Computed values

Cu2NiO4 (copper nickel oxide) (space group Imma, no. 74)
functional: SevenNet-0 (machine-learned potential)
remark: doubtful: it relaxed to a cell whose proportions differ from the given one's by over 8%
volume of the unit cell (Z = 4): 285.8 Å³
volume per atom: 10.21 Å³

ordered Sn0.5Ge0.5O2 (space group Pmmm, no. 47)
functional: rigid-ion Morse (force field)
volume of the conventional unit cell (12 atoms): 128.3 Å³

intermetallic ScZrCu2 (space group P4mm, no. 99)
functional: r2SCAN+SOC
unit cell volume (Z = 1): 68.83 Å³

CdHgO2 (space group R-3m)
functional: SOGGA
cell volume V (hexagonal axes): 195.8 Å³
number of atoms in the cell: 12
volume per atom: 16.32 Å³

TlScSe2 (thallium scandium selenide) (space group P6_3/mmc, no. 194)
functional: HSE06+D3
conventional cell volume: 196.8 Å³
number of formula units Z: 2

KLiSc2Se4 (potassium lithium scandium selenide) (space group R-3m, no. 166)
functional: r2SCAN+rVV10
conventional cell volume (hexagonal axes): 550.6 Å³
number of formula units Z: 3
volume per atom: 22.94 Å³

intermetallic CaNi2Pd2Ga6 (space group Amm2, no. 38)
functional: DFT (PBEsol)
volume of the conventional unit cell: 342.3 Å³
number of atoms in the cell: 22

intermetallic AuCuNiSn (space group Ama2, no. 40)
functional: DFT (PBEsol)
unit-cell volume: 236.4 Å³
number of atoms in the cell: 16